First-principles data

Experimentally, Cr1 Te3 (P21/c) has a band gap of 0.9 eV (monolayer, film, approximate, MBE-grown). At the HSE06 hybrid DFT level, Cr1 Te3 (space group P-1, No. 2) shows a calculated bandgap energy of 0.1 eV.
According to r2SCAN meta-GGA, Ga5 Ge3 (space group Pm, No. 6) has an average volume per atom of 21 Å3/atom.
At the r2SCAN+rVV10 level, a (1 1 2) slab of Bi3 La2 Sn1 Zn1 (space group P-4m2, No. 115) shows a surface energy per unit area of 0.8 J m-2.
At the HSE06 hybrid DFT level, a Si vacancy (V(Si)) in Al2 O5 Si1 (space group Pnnm, No. 58) (remark: further charges may be stable) shows a trap level Et − Ev (2+/1+) of 1.37 eV, a trap depth Ec − Et (2+/1+) of 5.46 eV and a trap depth Ec − Et (1+/0) of 4.50 eV.
At the HSE06 + SOC level, holes in Hf2TiPd4As4 (space group Pm) shows a peak relaxation-time-normalized power factor at room temperature of 3.7 ×10¹⁰ W/(m K² s), a peak relaxation-time-normalized power factor at 600 K of 7.6 ×10¹⁰ W/(m K² s) and a peak relaxation-time-normalized power factor at 900 K of 11 ×10¹⁰ W/(m K² s).
According to r2SCAN meta-GGA, Hf5 Sb3 (space group I4/mcm, No. 140) (elements: metals) has a lowest antisite pair formation energy of 3.47 eV.
At the r2SCAN meta-GGA level, CaPdIn (space group Pnma) shows a Pd–In nearest-neighbor distance of 2.78 Å and a Ca–Pd nearest-neighbor distance of 3.10 Å.
According to r2SCAN meta-GGA, Ga2 Mo2 Y1 (space group I4/mmm, No. 139) has a mean Bader charge on yttrium atoms of 1.65 e, a mean Bader charge on molybdenum atoms of 0.02 e and a mean Bader charge on gallium atoms of -0.85 e.
According to r2SCAN meta-GGA, Os1 Y3 (space group Pnma, No. 62) has a N(EF) including spin-orbit coupling of 0.73 per eV per atom and a cohesive energy including spin-orbit coupling of 5.23 eV/atom.
According to r2SCAN+rVV10, Ga1 Mg1 Sc1 Se2 Te2 (space group C2, No. 5) has an average volume per atom of 30 Å3/atom.
At the r2SCAN shifted to the HSE06 gap + SOC level, Ba2PbB6O12 (space group R-3) shows an energy at which direct absorption first reaches 1 per micrometre of 5.15 eV, a calculated absorption threshold measured from the band-gap energy of 0.19 eV, an energy at which direct absorption first reaches 10 per micrometre of 5.15 eV, a direct-transition absorption coefficient α(589 nm) of 0.00 per μm and a theoretical maximum power conversion efficiency of a 0.5 μm thick solar cell from direct absorption of 0.0 %.
At the r2SCAN meta-GGA level, In1 Ir2 Mo1 (space group P4/mmm, No. 123) shows an unscreened Drude plasma frequency ħω_p of 6.33 eV, a first (lowest) plasmon energy of 13.20 eV, a plasmonic FOM (−Re ε/Im ε) at 633 nm of 0.06, a solar absorptance of an opaque sample of 37 %, a light transmittance τv of a 10 nm layer of 17 % and a width of the photon-energy range with hyperbolic dispersion of 0.00 eV.
At the r2SCAN meta-GGA level, Cr3 N1 Pt1 (space group P-4m2, No. 115) shows a density of states at the Fermi level of 0.74 per eV per atom.
According to r2SCAN meta-GGA, Ag1 Cu1 O4 Sc2 (space group P-6m2, No. 187) has a largest longitudinal piezoelectric stress constant of 0.03 C/m2, a maximum longitudinal piezoelectric coefficient d33* of 0.2 pC/N, a largest piezoelectric shear constant d of 0.3 pC/N, a magnitude of the hydrostatic piezoelectric coefficient dh of 0.0 pC/N, a maximum longitudinal piezoelectric voltage coefficient of 1.4 mV m/N and a maximum piezoelectric coupling k² for the thickness mode of 0.0 %.
According to r2SCAN meta-GGA, CaNi2Ga9 (space group P6/mmm) has an elastic modulus c11 of 122 GPa, an elastic modulus c12 of 94.7 GPa, an elastic modulus c13 of 39.2 GPa, an elastic modulus c33 of 125 GPa and an elastic modulus c44 of 17.8 GPa.
At the r2SCAN+rVV10 with HSE06 band edges level, the TiN(100) [Fm-3m]/PbI2(0001) [P6_3mc] [4H polytype] interface (remark: this method failed a lab check: a barrier's change between two metals on one substrate) shows a Schottky barrier to the conduction band of -0.597 eV and a Schottky barrier to the valence band of 2.80 eV.